Calculated properties

Crystal	Space group	Method	Result
CaNiN	P42/mmc	optB86b-vdW	cell volume V 87.59 Å³; number of formula units Z 2
hexagonal actinium nitride	P6$_{3}$mc	r2SCAN+SOC	unit-cell volume (Z = 2) 99.35 Å³
ZrVMoSi6	P2, monoclinic	DFT-PBEsol	cell volume (9 atoms) 125.8 Å³
tetragonal ordered Sc$_{0.25}$Ga$_{0.25}$Al$_{0.5}$N	P4/mmm	SevenNet-0 (machine-learned potential)	unit-cell volume 77.05 Å³; number of atoms in the cell 8
tetragonal Hf$_{3}$Ga$_{2}$	P4/mbm	DFT-HSE06	unit cell volume (Z = 2) 193.8 Å³
Li4NiWO6	C2	DFT-r2SCAN	unit cell volume 212.9 Å³; number of atoms in the cell 24
trigonal Au$_{3}$Cu$_{3}$In$_{2}$Sn	P3m1	DFT-PBE	volume of the unit cell (9 atoms) 176.3 Å³
monoclinic As$_{4}$O$_{5}$	P2$_{1}$/m	rVV10	unit cell volume 313.5 Å³; number of formula units Z 2
D022 niobium trialuminide	I4/mmm	PET-MAD-S 1.6 (machine-learned potential)	conventional cell volume 126.1 Å³; number of atoms in the cell 8
Cs3ReO5	Cmcm	DFT-r2SCAN	conventional cell volume 779.8 Å³; number of formula units Z 4
triclinic uranyl sulfate	P-1	r2SCAN+rVV10	cell volume (16 atoms) 252.8 Å³
W2C	Pnma	DFT-r2SCAN	unit-cell volume (12 atoms) 149.7 Å³
AuZn5Ga4	R-3m	DFT-r2SCAN	unit-cell volume (hexagonal axes, 30 atoms) 482.9 Å³; volume per atom 16.10 Å³
cubic SrThRu$_{8}$P$_{24}$	Pm-3	DFT-r2SCAN	unit cell volume 527.0 Å³; number of formula units Z 1
orthorhombic NbVSi$_{2}$	Pmmm	DFT-r2SCAN	unit cell volume (4 atoms) 57.08 Å³
trigonal HfZr$_{2}$GeC$_{4}$	P3m1	PET-OMAD-S (machine-learned potential)	cell volume 120.3 Å³; number of atoms in the cell 8
tetragonal BeIn$_{2}$S$_{4}$	I-42m	DFT-r2SCAN	conventional cell volume 319.6 Å³; number of atoms in the cell 14
tetragonal Ba$_{2}$SeH$_{2}$	I4/mmm	PET-MAD-S 1.6+D3(BJ) (machine-learned potential)	unit cell volume 236.9 Å³; number of atoms in the cell 10; volume per atom 23.69 Å³
BaCa2MgCd5AsP5	Cm	DFT-r2SCAN	unit cell volume 712.2 Å³; number of atoms in the cell 30
tetragonal In$_{3}$AsSb$_{2}$	I-4m2	DFT-HSE06	unit-cell volume (12 atoms) 393.7 Å³
Hf2NbO6	P21/c	DFT-r2SCAN	unit-cell volume (Z = 4) 407.2 Å³
tetragonal Y$_{2}$MgPt$_{2}$	P4/mbm	DFT-PBE	volume of the unit cell 223.4 Å³; number of formula units Z 2
CsS	P-6m2	DFT-HSE06	cell volume V (4 atoms) 161.6 Å³; volume per atom 40.39 Å³
AuScHf2N2	P63/mmc	DFT (LDA)	conventional cell volume 164.6 Å³; number of atoms in the cell 12